DFT results

| crystal | space group | system | theory | remark | result |
|---|---|---|---|---|---|
| CdIrBr6 | C2/m | - | HSE06 | - | largest unsigned sphere-projected magnetic moment among iridium sites 0.58 μ_B |
| BaSr2O3 | No. 164 | Li atom occupying a Sr lattice site | r2SCAN with HSE06 band edges | further charges may be stable | (0/1-) thermodynamic transition level above the valence band edge 1.00 eV; (0/1-) thermodynamic transition level below the conduction band edge 3.16 eV |